r2SCAN+D4 run on LiRhH8 (space group I-4) finished: unit-cell volume = 169.2 Å³, number of atoms in the cell = 20
PBEsol run on Au2In5 (space group C2/m) finished: unit-cell volume = 325.8 Å³, number of atoms in the cell = 14
r2SCAN run on CsYFe4As4 (space group P4/mmm) finished: unit-cell volume = 205.6 Å³, number of formula units Z = 1, volume per atom = 20.56 Å³
HSE06 run on Ga3BN4 (space group P-43m) finished: unit-cell volume = 78.01 Å³, number of formula units Z = 1
r2SCAN run on KPd2 (space group Fd-3m) finished: unit-cell volume = 478.6 Å³, number of atoms in the cell = 24
r2SCAN+D4 run on CdB21N21 (space group P-6) finished: unit-cell volume (43 atoms) = 508.3 Å³
r2SCAN+rVV10 run on LiAgCrO4 (space group R3) finished: unit-cell volume (hexagonal axes) = 1772 Å³, number of atoms in the cell = 126
r2SCAN run on ZnIn2SiN4 (space group Pc) finished: unit-cell volume (Z = 2) = 210.7 Å³, volume per atom = 13.17 Å³
LDA run on AgCuAl2 (space group Cmme) finished: unit-cell volume = 228.3 Å³, number of atoms in the cell = 16
r2SCAN run on FeAl2O4 (space group Fd-3m) finished: unit-cell volume (Z = 8) = 538.2 Å³
PBE+D3(BJ) run on zinc-blende CdTe finished: unit-cell volume = 279.0 Å³, number of formula units Z = 4
HISS run on CaO2 (space group Cmcm) finished: unit-cell volume (12 atoms) = 169.5 Å³